DFT results

formula & symmetry & functional & Cv (T = 50 K) [J/(mol K)] & Cv (T = 100 K) [J/(mol K)] & Cv (T = 200 K) [J/(mol K)] & Cv (T = 298 K) [J/(mol K)] & Cv (T = 600 K) [J/(mol K)] & Cv (T = 1000 K) [J/(mol K)] \\
\hline
Ba$_{2}$TaMoN$_{5}$ & #36 & r2SCAN meta-GGA & 45.9 & 90.9 & 144.0 & 174.6 & 207.9 & 217.8 \\